First-principles data

DFT-r2SCAN predicts that orthorhombic MgAl [Cmcm] has a ΔE_hull of 39 meV per atom, an atomization energy per atom of 2.63 eV per atom, a D(E_F) of 0.37 per eV per atom, an unrenormalised electronic heat capacity coefficient of 1.74 mJ/(mol K²) and a density of 2.21 g/cm³. r2SCAN+rVV10 predicts that hexagonal SrAuBi [P63mc] has a ΔE_hull of 0.0 meV per atom, an atomization energy per atom of 3.60 eV per atom, a D(E_F) of 0.03 per eV per atom, an unrenormalised electronic heat capacity coefficient of 0.24 mJ/(mol K²), a density of 9.37 g/cm³ and a ΔH_f (incl. SOC) of -0.811 eV per atom. harmonic phonons in HSE06 (as a correction to r2SCAN's) gives rhombohedral Li7NbO6 [R3] a HSE06 vibrational entropy S_vib at 298 K of 200 J/(mol K), a HSE06 harmonic constant-volume heat capacity C_V at 298 K of 249 J/(mol K), an upper-to-lower edge frequency ratio of the lowest phonon band gap (HSE06, 1 if no gap) of 1.04, a maximum HSE06 phonon frequency at Γ (no NAC) of 753 1/cm, a minimum phonon frequency ω_min from the HSE06 hybrid functional (negative if imaginary, otherwise 0) of 0 1/cm and a minimum Γ-point optical mode frequency with the HSE06 hybrid functional (imaginary modes negative) of 184 1/cm. DFT-r2SCAN predicts that tetragonal BaLa2Mg3 [P4/mmm] has a ΔE_hull of 29 meV per atom, an atomization energy per atom of 2.59 eV per atom, a D(E_F) of 0.93 per eV per atom, an unrenormalised electronic heat capacity coefficient of 13.14 mJ/(mol K²) and a density of 3.90 g/cm³. DFT-r2SCAN predicts that orthorhombic HfZrTiRh [Imm2] has a ΔE_hull of 65 meV per atom, an atomization energy per atom of 5.99 eV per atom, a D(E_F) of 0.77 per eV per atom, an unrenormalised electronic heat capacity coefficient of 7.24 mJ/(mol K²), a density of 9.49 g/cm³ and a ΔH_f (incl. SOC) of -0.445 eV per atom. DFT-r2SCAN predicts that double perovskite Ba2MgMoO6 has a C_v(50 K) of 35 J/(mol K), a C_v(100 K) of 90 J/(mol K), a C_v(200 K) of 163 J/(mol K), a C_v(298 K) of 199 J/(mol K), a C_v(600 K) of 234 J/(mol K) and a C_v(1000 K) of 244 J/(mol K). PBEsol+DMFT gives monoclinic Fe2PdPtTe8 [C2/m] an electronic specific heat coefficient of 41.70 mJ/(mol K²). DFT-r2SCAN gives orthorhombic La5Ni2Au2 [Cmce] a ΔE_hull of 57 meV per atom, an atomization energy per atom of 4.45 eV per atom, a D(E_F) of 1.00 per eV per atom, an unrenormalised electronic heat capacity coefficient of 21.24 mJ/(mol K²), a density of 8.33 g/cm³ and a ΔH_f (incl. SOC) of -0.484 eV per atom. DFT-r2SCAN gives Ni5Pd6Cu [Immm] a ΔE_hull of 51 meV per atom, an atomization energy per atom of 4.30 eV per atom, a D(E_F) of 1.11 per eV per atom, an unrenormalised electronic heat capacity coefficient of 31.4 mJ/(mol K²) and a density of 10.62 g/cm³. DFT-r2SCAN gives tetragonal ZrRuIn5 [P4/mmm] a ΔE_hull of 48 meV per atom, an atomization energy per atom of 3.69 eV per atom, a D(E_F) of 0.39 per eV per atom, an unrenormalised electronic heat capacity coefficient of 6.37 mJ/(mol K²) and a density of 8.41 g/cm³. DFT-r2SCAN predicts that orthorhombic BaPd5As3 [Cmcm] has a ΔE_hull of 0.0 meV per atom, an atomization energy per atom of 4.14 eV per atom, a D(E_F) of 0.39 per eV per atom, an unrenormalised electronic heat capacity coefficient of 8.19 mJ/(mol K²) and a density of 8.69 g/cm³. DFT-r2SCAN gives hexagonal Lu5Pb3 [P63/mcm] a ΔE_hull of 0.0 meV per atom, an atomization energy per atom of 4.35 eV per atom, a D(E_F) of 0.49 per eV per atom, an unrenormalised electronic heat capacity coefficient of 9.28 mJ/(mol K²), a density of 11.49 g/cm³ and a ΔH_f (incl. SOC) of -0.603 eV per atom. DFT-r2SCAN predicts that Ti3VW [P-1] has a ΔE_hull of 65 meV per atom, an atomization energy per atom of 5.31 eV per atom, a D(E_F) of 1.00 per eV per atom, an unrenormalised electronic heat capacity coefficient of 11.80 mJ/(mol K²), a density of 7.77 g/cm³ and a ΔH_f (incl. SOC) of 0.038 eV per atom. PBEsol+DMFT gives cubic CaYRh2 [Fm-3m] (at the lattice parameters of CaYPt2) an electronic specific heat coefficient of 3.440 mJ/(mol K²). PBEsol+DMFT predicts that B20 chromium monogermanide (CrGe) has an electronic specific heat coefficient of 13.138 mJ/(mol K²). r2SCAN+rVV10 predicts that Ba3Sr2Au4Zn2 [P-3m1] has a ΔE_hull of 61 meV per atom, an atomization energy per atom of 3.22 eV per atom, a D(E_F) of 0.67 per eV per atom, an unrenormalised electronic heat capacity coefficient of 17.3 mJ/(mol K²), a density of 6.98 g/cm³ and a ΔH_f (incl. SOC) of -0.569 eV per atom. DFT-r2SCAN gives rhombohedral Sc2MgCo9 [R-3m] a ΔE_hull of 51 meV per atom, an atomization energy per atom of 4.46 eV per atom, a D(E_F) of 0.78 per eV per atom, an unrenormalised electronic heat capacity coefficient of 22.1 mJ/(mol K²) and a density of 6.72 g/cm³. DFT-r2SCAN predicts that monoclinic Y2InSi [P21/m] has a ΔE_hull of 41 meV per atom, an atomization energy per atom of 4.56 eV per atom, a D(E_F) of 0.64 per eV per atom, an unrenormalised electronic heat capacity coefficient of 6.08 mJ/(mol K²) and a density of 5.31 g/cm³. r2SCAN+rVV10 predicts that amorphous In80Al11Sn9 oxide (remark: a learned potential made the glass) has a vibrational entropy at 300 K of 2.55 k_B per atom and a zero-point vibrational energy of 63.9 meV per atom. DFT-r2SCAN predicts that tetragonal ordered Ca0.25Sr0.75S [P4/mmm] has a standard entropy at 298.15 K of 65.16 J/(mol K). DFT-r2SCAN predicts that CaPtZn [P63/mmc] has a ΔE_hull of 61 meV per atom, an atomization energy per atom of 3.88 eV per atom, a D(E_F) of 0.36 per eV per atom, an unrenormalised electronic heat capacity coefficient of 2.55 mJ/(mol K²), a density of 8.02 g/cm³ and a ΔH_f (incl. SOC) of -0.766 eV per atom. r2SCAN+rVV10 gives amorphous Sb27Ge20Se53 (remark: a learned potential made the glass) a vibrational entropy at 300 K of 5.16 k_B per atom and a zero-point vibrational energy of 24.1 meV per atom. PBEsol+DMFT predicts that MoAlO2 [R-3m] has an electronic specific heat coefficient of 3.224 mJ/(mol K²). DFT-r2SCAN predicts that tetragonal Cu4Au4Ge [I4/mmm] has a ΔE_hull of 110 meV per atom, an atomization energy per atom of 3.62 eV per atom, a D(E_F) of 0.28 per eV per atom, an unrenormalised electronic heat capacity coefficient of 5.94 mJ/(mol K²), a density of 13.73 g/cm³ and a ΔH_f (incl. SOC) of 0.053 eV per atom. DFT-r2SCAN predicts that monoclinic Ba8Pt2AuIn [P2/m] has a ΔE_hull of 62 meV per atom, an atomization energy per atom of 3.34 eV per atom, a D(E_F) of 0.80 per eV per atom, an unrenormalised electronic heat capacity coefficient of 22.7 mJ/(mol K²), a density of 5.12 g/cm³ and a ΔH_f (incl. SOC) of -0.529 eV per atom. PET-MAD, harmonic, on a structure that the potential relaxed and DFT didn't predicts that monoclinic La2MgPtSe5 [P21] has an edge ratio ν_high/ν_low of the lowest-lying vibrational band gap predicted by an ML potential (1 for a gapless spectrum) of 1.05, a MLIP zero-point energy E_ZPE of 24.3 meV per atom and a vibrational entropy at 298 K by a learned potential of 362.7 J/(mol K). PET-OMAD-S (machine-learned potential) gives tetragonal Sc2AsSe [P4/mmm] a minimum optical phonon frequency ω_min at the Γ point (imaginary modes negative) of 94.84 1/cm, a direction-averaged CLTE at 300 K of 10.57 ×10⁻⁶ K⁻¹, an α_⊥c(300 K) of 10.87 ×10⁻⁶ K⁻¹, a linear thermal expansion coefficient parallel to the c axis at 300 K of 9.979 ×10⁻⁶ K⁻¹, a Grüneisen constant γ at 300 K of 1.482 and a Cp (300 K) of 94.60 J/(mol K). DFT-r2SCAN predicts that monoclinic V2Ni6Ru [C2/m] has a ΔE_hull of 45 meV per atom, an atomization energy per atom of 4.99 eV per atom, a D(E_F) of 0.96 per eV per atom, an unrenormalised electronic heat capacity coefficient of 20.43 mJ/(mol K²) and a density of 9.09 g/cm³. DFT-r2SCAN gives LaPd [Cmcm] a C_v(50 K) of 31.4 J/(mol K), a C_v(100 K) of 44.0 J/(mol K), a C_v(200 K) of 48.2 J/(mol K), a C_v(298 K) of 49.2 J/(mol K), a C_v(600 K) of 49.8 J/(mol K) and a C_v(1000 K) of 49.8 J/(mol K). DFT-r2SCAN gives rhombohedral Sr3Pt7In2 [R-3m] a ΔE_hull of 37 meV per atom, an atomization energy per atom of 4.99 eV per atom, a D(E_F) of 0.47 per eV per atom, an unrenormalised electronic heat capacity coefficient of 13.3 mJ/(mol K²), a density of 12.58 g/cm³ and a ΔH_f (incl. SOC) of -0.794 eV per atom. DFT-r2SCAN predicts that YFe3 [R-3m] has a ΔE_hull of 28 meV per atom, an atomization energy per atom of 4.52 eV per atom, a D(E_F) of 0.58 per eV per atom, an unrenormalised electronic heat capacity coefficient of 5.52 mJ/(mol K²) and a density of 6.75 g/cm³. DFT-r2SCAN gives V6PdSn [Pm-3] a ΔE_hull of 57 meV per atom, an atomization energy per atom of 4.53 eV per atom, a D(E_F) of 1.16 per eV per atom, an unrenormalised electronic heat capacity coefficient of 21.84 mJ/(mol K²), a density of 7.46 g/cm³ and a ΔH_f (incl. SOC) of -0.102 eV per atom.